DFT results

crystal, symmetry, method, ΔEf [eV atom⁻¹]
Sn6S3TeSe2, No. 8, PET-MAD-S 1.6 (machine-learned potential), -0.39